DFT results

Compound, Space group, Method, "Cell volume V (hexagonal axes, Z = 3) [Å³]"
YbBaB2O6, "R-3, rhombohedral", SevenNet-0 (machine-learned potential), 452.5